Calculated properties

MgCuSn [F-43m]
functional: PET-OMAD-S (machine-learned potential)
unit cell volume: 232.6 Å³
number of atoms in the cell: 12